Computed values

Co₂La [Cmcm, No. 63] was studied in GGA-PBE, where its magnetic moment equals 0.00 μB/formula unit.
Within HSE06, SnGaBaH [P3m1, No. 156] is found to have a magnetic moment of 0.00 μB per formula unit.